Calculations on ordered BaGaTa$_{0.5}$Nb$_{0.5}$O$_5$ [P$\bar{1}$] (biaxially strained by +2.4% in the (001) plane) with HSE06+BSE yield an electron–hole binding energy of the lowest direct excitonic state of 0.823 eV and a n at 589 nm including e–h interaction of 2.179.
With HSE06+BSE, we obtain for Cs3RbN6Cl2 [P4] an electron–hole binding energy of the lowest direct excitonic state of 2.595 eV and a n at 589 nm including e–h interaction of 1.779.
With G0W0+BSE, we obtain for β-cristobalite SiO$_2$ [I$\bar{4}$2d] (biaxially strained by +1.5% in the (110) plane) an electron–hole binding energy of the lowest direct excitonic state of 1.403 eV and a n at 589 nm including e–h interaction of 1.493. Experimentally, unstrained SiO2 (phase not stated) has a refractive index of 1.55 (mean index). Experimentally, unstrained SiO2 (α-quartz, P3121) has an exciton binding energy of 0.6 eV (single crystal, approximate, absorption edge minus first exciton peak).
Calculations on ordered Cs$_{0.5}$Rb$_{0.5}$HS [Pm] with HSE06+BSE yield an electron–hole binding energy of the lowest direct excitonic state of 1.205 eV, an optical gap (lowest bright exciton) of 3.058 eV and a n at 589 nm including e–h interaction of 1.901.